With r2SCAN meta-GGA, we obtain for TaRu6In5 in Cmmm an interband imaginary permittivity ε″ at 0.5 eV of 44, an interband imaginary permittivity ε″ at 0.75 eV of 21, an interband imaginary permittivity ε″ at 1 eV of 14, an interband imaginary permittivity ε″ at 1.25 eV of 11, an interband imaginary permittivity ε″ at 1.5 eV of 11 and an interband imaginary permittivity ε″ at 2 eV of 17.

With r2SCAN + spin-orbit coupling, we obtain for n-type conduction in GeInLiO4 in Pnma a peak τ-scaled power factor σS²/τ at 600 K of 6.7 ×10¹⁰ W/(m K² s) and a peak τ-scaled power factor σS²/τ at 900 K of 12 ×10¹⁰ W/(m K² s).

With r2SCAN+rVV10, we obtain for niobium diantimonide (20-1)/aluminum nitride (11-20) a minimum interfacial distance of 2.23 Å and an interface dipole Δ of 0.720 eV.

Calculations on MgO24S6V3 in P1 with r2SCAN+U shifted to the HSE06 gap yield a refractive index at 589 nm in a direction 9° from the a axis of 1.71, a n(589 nm) at 37° from the b axis of 1.75 and a refractive index at 589 nm nearly normal to the ab plane of 2.37.

Calculations on AlFe3Ir2O9 in P63/mcm with r2SCAN meta-GGA (remark: the magnetic order is undecided) yield a maximum atomic magnetic moment μ_max of 3.59 μB, a net magnetization of 0.37 T and a FM stabilisation energy against the most favourable competing order of -333 meV per magnetic atom.

Calculations on HgIIn in F-43m with vdW-DF2 yield a min. optical phonon freq. at Γ (imag. as negative) of 37.40 cm^-1.

Calculations on alpha-Zn2V2O7 in C2/c (at 300 K) with r2SCAN meta-GGA yield a phonon thermal conductivity (κph) of 2.3 W/(m·K), a lattice contribution to thermal conductivity in the isotopically pure limit of 2.3 W/(m·K), a lattice thermal conductivity at a grain size of 100 nm of 1.9 W/(m·K), a lattice thermal diffusivity αL of 0.98 mm²/s, a volumetric heat capacity at constant volume of 2.34 MJ/(m³ K) and a heat-capacity-weighted anharmonic linewidth-to-frequency ratio in percent of 4.2.

Calculations on the Ru 3d5/2 core level of RuO4 in C2/c with HSE06 hybrid DFT yield a core-level binding energy referenced to the VBM of 282.54 eV.

With r2SCAN meta-GGA, we obtain for In3Li3Pt2 in P-4m2 a magnetization M of 0.00 μB per atom.

With a learned potential, on slabs that it relaxed and DFT didn't, we obtain for AlB2Fe2 in Pbam a weighted surface energy ⟨γ⟩ from the Wulff construction (slabs optimised with an ML potential, not with DFT) of 2.33 J m⁻², a fractional contribution of the dominant facet family to the Wulff surface area, using MLFF-relaxed rather than DFT-relaxed slabs of 32 %, a flatness of the Wulff construction from slabs optimized with a machine-learned interatomic potential and not with DFT of 1.05, an elongation of the equilibrium crystal shape from slabs relaxed with a machine-learned potential rather than DFT of 1.09 and a Wulff particle sphericity Ψ (surface slabs relaxed by a machine-learning force field, not DFT) of 0.93.

With r2SCAN meta-GGA, we obtain for Cu3SiSr in P4/nmm a stiffness matrix element C11 of 98.1 GPa, a stiffness matrix element C12 of 71.6 GPa, a stiffness matrix element C13 of 70.5 GPa, a stiffness matrix element C33 of 119 GPa, a stiffness matrix element C44 of 43.5 GPa and a stiffness matrix element C66 of 53.6 GPa.

With AM05, we obtain for Ag3Ni5 in Pmm2 a magnetization M of 0.29 μB per atom.

Calculations on a V(O) center in Ca2O10Si2TiZr in P-1 (Wyckoff site 2i, x = 0.27, y = 0.39, z = 0.11) with DD-RSH-CAM (remark: further charges may be stable) yield an E(+/2+) - E_VBM of 4.66 eV, an E_CBM - E(+/2+) of 2.27 eV, an E(0/+) - E_VBM of 5.72 eV and an E_CBM - E(0/+) of 1.22 eV.

Calculations on Cr3Ir2Rh3 in Immm with r2SCAN meta-GGA yield a λ at the reflectance dip of 510 nm and a reflectivity at the dip wavelength of 62 %.

With r2SCAN meta-GGA, we obtain for Ge2Sc6SnTe3 in C2/m a stiffness matrix element C46 of -7.6 GPa.

With r2SCAN meta-GGA, we obtain for Mg3Nb2O8 in C2/m an electron polaron coupling constant α of 4.15, a polaron binding energy for electrons of 360 meV, a Fröhlich coupling constant α for holes of 4.41 and a hole polaron stabilization energy of 386 meV.